{"compound": "silver(I) molybdate", "space_group": "Fd-3m, No. 227", "method": "r2SCAN+U", "cell volume (Z = 8) [Å³]": 805.3}
{"compound": "MnCm6Si2S14", "space_group": "P3, No. 143", "method": "r²SCAN", "unit-cell volume [Å³]": 499.3, "number of atoms in the cell": 23}
{"compound": "Sn5Pb4Si3", "space_group": "P3m1, No. 156", "method": "GGA-PBEsol", "volume of the conventional unit cell [Å³]": 391.1, "number of formula units Z": 1}
{"compound": "Sc2Zr2O7", "space_group": "Fd-3m, No. 227", "method": "MACE-MPA-0 (machine-learned potential)", "volume of the conventional unit cell (88 atoms) [Å³]": 1098}